According to r²SCAN, Fe0.87B0.13 glass (remark: a learned potential made the glass) has a mass per unit volume of 7.46 g cm⁻³. At the r2SCAN+rVV10 level, C9H7N7 (space group Pc) shows a distance between the nearest hydrogen and nitrogen atoms of 1.04 Å, a distance between the nearest carbon and hydrogen atoms of 1.08 Å, a nearest-neighbour N–N distance of 1.29 Å, a distance between the nearest carbon and nitrogen atoms of 1.30 Å and a nearest-neighbour C–C distance of 1.38 Å. At the GGA-PBEsol level, Ba2O6SZn (space group R-3m) shows a mean atomic volume of 12 Å³/atom. At the r2SCAN with spin–orbit coupling level, Ba2IrNbO6 (space group Fm-3m) shows a spin-orbit-induced spin splitting in the valence band of 0.00 meV, a valence-band spin-splitting coefficient α of 0.00 eV Å, a spin splitting of the conduction band of 0.00 meV and a linear spin-splitting coefficient of the conduction band of 0.00 eV Å. According to HSE, Mg2HgZnSe4 (space group I-42m) has a calculated minimum direct energy gap of 2.09 eV, a theoretical density of 5.00 g cm⁻³ and an energy relative to competing phases of 11 meV per atom. At the r²SCAN level, Mn2N8NiSr8 (space group C2/m) shows a calculated energy gap Eg in the insulating spin channel of 1.08 eV. At the r2SCAN+rVV10 level, Ag3Bi3Se8Ti (space group R-3m) shows an energy above the hull (EAH) of 38 meV per atom, a cohesive energy of the solid of 3.40 eV/atom, a theoretical density of 7.18 g cm⁻³ and a heat of formation with spin-orbit effects included of -0.438 eV/atom. At the r2SCAN+rVV10 level, CsH2RbSe2 (space group Pm) shows a calculated band gap of 3.0 eV. At the r²SCAN level, Al2NbV (space group P4/mmm) shows a volume-normalized absorption cross section of a small nanosphere in water (400–700 nm) of 16 μm²/μm³ and a volume-normalized absorption cross section of a small nanosphere in water (700–1350 nm) of 4.1 μm²/μm³. According to r²SCAN, Cu4GaSi3Sr2 (space group P-4m2) has a plasma energy ħω_p of 5.58 eV, a root-mean-square Fermi velocity of 7.43 ×10⁵ m/s, a product of resistivity and mean free path of 12.0 ×10⁻¹⁶ Ω m², a lowest Drude plasma frequency of 4.85 eV, a maximum plasma frequency of 5.91 eV and a resistivity × MFP along the best axis of 10.6 ×10⁻¹⁶ Ω m². At the r²SCAN level, Ca4In3Sn (space group P4/mmm) shows a Fermi-level DOS including spin-orbit effects of 0.43 per eV per atom. At the HSE level, the (0 0 1) Cd2HgMgSe4 surface (space group I-42m) (terminated by a half-occupied layer of Cd, with 2 Se beneath, from the bulk band edges) shows a surface ionisation energy of 6.0 eV. According to r²SCAN, Hg3Tm (space group P63/mmc) (remark: metallic, and in good metals electrons carry most of the heat) has a Pugh's ratio B/G of 4.29, a P-wave velocity VP of 2.60 km/s, a sound velocity vT (shear mode) of 1.10 km/s, an average sound speed v_avg of 1.24 km/s, a θ_Debye of 130 K and a minimum lattice thermal conductivity κ_min of 0.33 W/mK. According to r²SCAN, Ni2Pd9Zn (space group P4/mmm) has an average volume of nickel atoms by Bader partitioning of 11.1 Å3, an average volume of palladium atoms by Bader partitioning of 15.2 Å3 and an average volume of zinc atoms by Bader partitioning of 11.1 Å3. At the r²SCAN level, ZrTiPt6 (space group P4/mmm) shows a ⟨ε2^inter⟩ (800–2500 nm) of 25. According to HSE, the (1 0 2) BCuHg2S4 surface (space group I-4) (S-terminated, with CuHg2BS beneath, from the bulk band edges) has a surface electron affinity (EA) of 4.7 eV.